Simulation summary

* NaBO2 (R-3c): DFT (r2SCAN) unit cell volume (hexagonal axes, 72 atoms) 1256 Å³
* AuNiCd2Pb2 (F222): DFT-PBE unit cell volume 537.5 Å³, number of formula units Z 4, volume per atom 22.40 Å³
* V2K4O7 (C2/m): PBE+U unit cell volume 481.8 Å³, number of atoms in the cell 26, volume per atom 18.53 Å³
* SnPdNiY (F-43m): DFT (r2SCAN) unit cell volume 289.3 Å³, number of atoms in the cell 16, volume per atom 18.08 Å³
* Cu2HgSnTe2Se2 (Fmm2): AM05 unit cell volume 866.5 Å³, number of formula units Z 4
* SnMg2SiN4 (I-4): DFT (LDA) unit cell volume 191.0 Å³, number of formula units Z 2
* CaYCrTcO6 (P21): r²SCAN+U unit cell volume (Z = 2) 226.0 Å³
* IrLiSe2 (R-3m): r²SCAN+rVV10 unit cell volume (hexagonal axes) 219.8 Å³, number of formula units Z 3, volume per atom 18.32 Å³
* Ti2In2O7 (C2/m): DFT-PBEsol unit cell volume 301.4 Å³, number of formula units Z 2
* MgLu3C (Pm-3m): DFT (r2SCAN) unit cell volume (Z = 1) 112.6 Å³, volume per atom 22.51 Å³
* ZnLiRbS2 (C2/c): hybrid DFT (HSE06) unit cell volume 451.3 Å³, number of atoms in the cell 20, volume per atom 22.56 Å³
* InPd14Rh (Amm2): DFT (r2SCAN) unit cell volume 485.4 Å³, number of atoms in the cell 32
* NpCa2LiO6 (R3): DFT (r2SCAN) unit cell volume (hexagonal axes, Z = 3) 393.9 Å³, volume per atom 13.13 Å³
* FeKO2 (Pbca): PBE+U unit cell volume (Z = 16) 1048 Å³
* C49 HfSi2 (Cmcm): DFT-PBE unit cell volume 196.6 Å³, number of formula units Z 4
* Ge3Sn2C3 (Fmm2): PET-OMat-S+D3(BJ) (machine-learned potential) unit cell volume (32 atoms) 524.1 Å³